Formula & Symmetry & Functional & Result \\
\hline
Ru4ZnGa5 & P4/mmm & HSE06 hybrid DFT & volume of the conventional unit cell 137.6 Å³; number of formula units Z 1 \\
orthorhombic WFe & Cmmm & DFT (PBEsol) & volume of the conventional unit cell 53.43 Å³; number of formula units Z 2 \\
monoclinic Cd$_4$S$_3$Se & Pm & PET-OMat-S (machine-learned potential) & volume of the conventional unit cell 216.5 Å³; number of formula units Z 1 \\
orthorhombic Ti$_2$TaPd$_3$Si$_3$ & Amm2 & MACE-MPA-0 (machine-learned potential) & volume of the conventional unit cell (18 atoms) 268.3 Å³ \\
SnPtS2SeTe & Cm & vdW-DF3-opt1 & volume of the conventional unit cell (Z = 2) 270.9 Å³ \\
tetragonal Ba$_2$TiNbO$_6$ & P4/mmm & SCAN & volume of the conventional unit cell (10 atoms) 132.6 Å³ \\
rhombohedral KBa$_3$SbO$_6$ & R$\bar{3}$c & r2SCAN meta-GGA & volume of the conventional unit cell (hexagonal axes, Z = 6) 1150 Å³ \\
monoclinic HgGa$_2$S$_2$ & C2/m & r²SCAN+rVV10 & volume of the conventional unit cell (Z = 2) 227.2 Å³; volume per atom 22.72 Å³ \\
monoclinic silicon(IV) oxide & Pm & r2SCAN meta-GGA & volume of the conventional unit cell (Z = 8) 362.2 Å³ \\
PtNiSi & F-43m & MACE-MPA-0 (machine-learned potential) & volume of the conventional unit cell (12 atoms) 177.5 Å³ \\
trigonal nickel thiogallate & P$\bar{3}$m1 & r²SCAN+rVV10 & volume of the conventional unit cell (Z = 1) 135.9 Å³; volume per atom 19.42 Å³ \\
cubic VZn$_7$ & Fm$\bar{3}$m & SevenNet-0 (machine-learned potential) & volume of the conventional unit cell 464.6 Å³; number of atoms in the cell 32 \\
tetragonal Cu$_2$Cd$_2$N & P4/mmm & DFT (PBE) & volume of the conventional unit cell 81.21 Å³; number of atoms in the cell 5 \\
KAsSe2 & Cc & LAK & volume of the conventional unit cell (32 atoms) 1031 Å³ \\
monoclinic TcOF$_2$ & Cc & r²SCAN+rVV10 & volume of the conventional unit cell 197.8 Å³; number of atoms in the cell 16; volume per atom 12.36 Å³ \\
orthorhombic hafnium(IV) oxide & Pca2$_1$ & HSE06 hybrid DFT & volume of the conventional unit cell 133.6 Å³; number of formula units Z 4 \\
tetragonal CaScRh$_2$ & P4/mmm & DFT-LDA & volume of the conventional unit cell (Z = 1) 68.37 Å³ \\
hexagonal Rh$_3$Co$_2$B$_2$C$_2$ & P6$_3$/mmc & DFT (PBE) & volume of the conventional unit cell (18 atoms) 177.5 Å³ \\
monoclinic strontium gallium tantalate & C2/m & SevenNet-0+D3(BJ) (machine-learned potential) & volume of the conventional unit cell (Z = 2) 248.4 Å³ \\
monoclinic Fe$_2$O(AsO$_4$) & P2$_1$/c & r²SCAN+U & volume of the conventional unit cell 425.9 Å³; number of formula units Z 4 \\
Ca4RhCuZn2 & P-6m2 & r²SCAN+rVV10 & volume of the conventional unit cell (Z = 1) 220.7 Å³ \\
tetragonal Y$_5$PtZn$_4$ & P4/mmm & r2SCAN meta-GGA & volume of the conventional unit cell 222.9 Å³; number of formula units Z 1; volume per atom 22.29 Å³ \\
tetragonal dysprosium orthoniobate & I4$_1$/amd & DFT (PBEsol) & volume of the conventional unit cell 346.2 Å³; number of formula units Z 4; volume per atom 14.42 Å³ \\
tetragonal Na$_2$BaSnS$_4$ & I$\bar{4}$2m & HSE06 hybrid DFT & volume of the conventional unit cell 427.5 Å³; number of formula units Z 2 \\